First-principles data

Calculations on tetragonal SrPt₂P₂ in I4/mmm with WC yield a theoretical bandgap energy of 0.00 eV. With HISS, we obtain for Mn2FeIr2CoAlGa in P-4m2 (2 + 2 superlattice) a theoretical bandgap energy of 0.00 eV. With hybrid DFT (HSE06), we obtain for hexagonal CeAuGe in P6₃mc a theoretical bandgap energy of 0.00 eV. Calculations on monoclinic MgTeO₄ in P2₁/c with DFT (r2SCAN) yield a theoretical bandgap energy of 2.18 eV. With hybrid DFT (HSE06), we obtain for Ca5O4(OH)2 in P-3m1 a theoretical bandgap energy of 5.64 eV. Calculations on monoclinic BiSbTe₃ in P2₁/m with DFT (LDA) yield a theoretical bandgap energy of 0.21 eV. Calculations on tetragonal TaAg in P4/nmm with HSEsol yield a theoretical bandgap energy of 0.00 eV. With DFT (r2SCAN), we obtain for orthorhombic NbCo₂B₄ in Immm a theoretical bandgap energy of 0.00 eV.